Formula & Symmetry & System & Method & Result \\
\hline
In$_{2}$Ir$_{2}$Co$_{2}$MnTi & P$\bar{4}$m2 & - & r2SCAN meta-GGA & unscreened plasma energy of free electrons 2.84 eV; least unscreened plasma energy over polarisations 2.10 eV; lowest plasmon 14.16 eV; sunlight absorbed by an opaque piece 47 %; daylight through a 10 nm film 16 %; width of hyperbolic range 0.00 eV \\
ThCr2Si2-type LaCo2P2 & I4/mmm & (103) surface, ending in Co over P & r2SCAN meta-GGA & moment within spheres of topmost atoms (Co) 1.16 μB \\